r2SCAN+rVV10 predicts that V4Se9Br4 (P4/nmm) has a unit cell volume (34 atoms) of 916.6 Å³. PBE+U gives BaMn$_{2}$F$_{7}$ (C2/c, #15) a volume of the conventional unit cell of 578.0 Å³ and a number of formula units Z of 4. r2SCAN+rVV10 gives NaLi$_{6}$Be$_{4}$Mo$_{9}$Si$_{14}$N$_{36}$ (Amm2, #38) a unit cell volume (140 atoms) of 1352 Å³. r²SCAN gives ZrRhCoAl (F-43m) (remark: not the ground state) a unit-cell volume (Z = 4) of 239.1 Å³. r2SCAN+rVV10 gives Zr$_{7}$Te$_{5}$ (C2/m, #12) a cell volume (Z = 4) of 1295 Å³. r²SCAN gives LuTa$_{3}$B$_{8}$ (P6/mmm, #191) a volume of the conventional unit cell (Z = 1) of 114.0 Å³. r²SCAN gives Mg2AlNbO6 (Fm-3m) a cell volume (40 atoms) of 431.8 Å³ and a volume per atom of 10.80 Å³. r²SCAN predicts that Fe$_{2}$Te$_{3}$O$_{12}$ (P2$_{1}$/c, #14) (remark: not the ground state) has a conventional cell volume (68 atoms) of 1030 Å³ and a volume per atom of 15.15 Å³. BEEF-vdW predicts that vacancy-ordered double perovskite Rb$_{2}$PdBr$_{6}$ (Fm$\bar{3}$m, #225) has a cell volume V (36 atoms) of 1267 Å³. r²SCAN gives SrO2 (I4/mmm) a conventional cell volume of 83.52 Å³ and a number of atoms in the cell of 6. r²SCAN predicts that LaPtGeSi$_{2}$ (P4/nmm, #129) has a cell volume of 188.6 Å³, a number of atoms in the cell of 10 and a volume per atom of 18.86 Å³. HSE12s gives TaAs (I4$_{1}$md, #109) a conventional cell volume of 137.0 Å³ and a number of formula units Z of 4. BEEF-vdW gives RbCdIrI$_{4}$Cl$_{2}$ (C2, #5) a conventional cell volume of 710.3 Å³ and a number of formula units Z of 2. PET-MAD-S 1.6 (machine-learned potential) predicts that MgHf$_{4}$InN$_{2}$ (P$\bar{6}$m2, #187) has a volume of the unit cell (8 atoms) of 136.2 Å³. PBEsol predicts that SrMgZnGe$_{2}$ (F222, #22) has a conventional cell volume (Z = 4) of 426.0 Å³ and a volume per atom of 21.30 Å³. r²SCAN gives Sr2AgAl (Fm-3m) a unit-cell volume (Z = 4) of 488.7 Å³. LDA predicts that Y$_{3}$SiC (Pm$\bar{3}$m, #221) has a unit cell volume (5 atoms) of 105.0 Å³. HSE06 gives WMoGe4 (C2/m) a conventional cell volume of 178.7 Å³, a number of atoms in the cell of 12 and a volume per atom of 14.89 Å³. r²SCAN predicts that ZrGe$_{5}$N$_{8}$ (I$\bar{4}$, #82) has a cell volume of 337.5 Å³, a number of atoms in the cell of 28 and a volume per atom of 12.05 Å³. r²SCAN predicts that RbTl$_{2}$TaF$_{8}$ (P2/m, #10) has a volume of the conventional unit cell (12 atoms) of 256.9 Å³. r2SCAN+rVV10 predicts that CsH2Br3 (C2/c) has a volume of the conventional unit cell of 651.1 Å³ and a number of formula units Z of 4. PBEsol predicts that Zn$_{3}$Pt$_{6}$CoNi$_{2}$ (C2/m, #12) has a unit cell volume of 321.4 Å³, a number of formula units Z of 2 and a volume per atom of 13.39 Å³. r2SCAN0 predicts that kagome Fe3Sn2 (R-3m) has a cell volume V (hexagonal axes) of 522.6 Å³ and a number of atoms in the cell of 30. HSE06 predicts that CdB$_{2}$O$_{4}$ (I$\bar{4}$, #82) has a volume of the unit cell (Z = 2) of 129.5 Å³.